compound  space group  theory  remark  result
CuBGe4N4  P-43m  DFT-HSE06  doubtful: two programs disagree under PBEsol  volume of the unit cell (10 atoms) 269.2 Å³
moncheite (PtTe2)  -  OFR2  -  unit cell volume 73.99 Å³; number of atoms in the cell 3
dolomite-type BaB2TiO6  R-3  SevenNet-0 (machine-learned potential)  -  unit cell volume (hexagonal axes, Z = 3) 374.1 Å³
intermetallic HfSc2Pt2Ag3  Amm2  DFT-r2SCAN  -  unit cell volume (Z = 2) 301.8 Å³; volume per atom 18.86 Å³
Rb2Ag2PuSe4 (rubidium silver plutonium selenide)  C2/m  r2SCAN+rVV10  -  unit-cell volume (Z = 2) 498.6 Å³
TiSi  Cmmm  DFT-PBEsol  -  conventional cell volume (4 atoms) 56.66 Å³
ZnInGaSnN4  Pm  optB86b-vdW  -  unit-cell volume (8 atoms) 109.4 Å³
Cs2PdO2 (cesium palladium oxide)  Cmc21  MACE-MPA-0 (machine-learned potential)  -  volume of the unit cell (Z = 4) 443.3 Å³; volume per atom 22.16 Å³
Sr2HfS4 (strontium hafnium sulfide)  Pbam  PET-MAD-S 1.6 (machine-learned potential)  -  unit-cell volume 350.6 Å³; number of atoms in the cell 14; volume per atom 25.04 Å³
Y2NiOsC4 (yttrium nickel osmium carbide)  Pmm2  DFT-r2SCAN  -  conventional cell volume 102.0 Å³; number of formula units Z 1; volume per atom 12.75 Å³
Ba2ZnTeO6  Fm-3m  DFT-PBEsol  -  unit cell volume 533.7 Å³; number of atoms in the cell 40
Sr3Ga2Ge4 (strontium gallium germanide)  C2/m  DFT-r2SCAN  -  conventional cell volume 442.4 Å³; number of formula units Z 2; volume per atom 24.58 Å³
YCa2SbO6  R3  DFT-r2SCAN  -  volume of the conventional unit cell (hexagonal axes) 403.7 Å³; number of atoms in the cell 30; volume per atom 13.46 Å³
TaNbCSe2  C2/m  rVV10  -  unit cell volume (20 atoms) 358.5 Å³
MgCrO2  P2/c  DFT-PBE  -  volume of the unit cell (8 atoms) 83.28 Å³
Mn3Sn2Ge  P6/mmm  DFT-r2SCAN  -  unit cell volume (6 atoms) 108.1 Å³